Computed values

Formula, Method, Remark, Total thermal conductivity at 300 K [W/(m K)], Electronic thermal conductivity at 300 K [W/(m K)], Vibrational thermal conductivity at 300 K [W/(m K)]
glassy Mo63Si37, r2SCAN, a learned potential made the glass; this method failed its lab check, 5.06, 4.39, 0.67
glassy Ni50Pd50, r2SCAN, a learned potential made the glass; some cells are partly ordered; this method failed its lab check, 12.7, 11.9, 0.79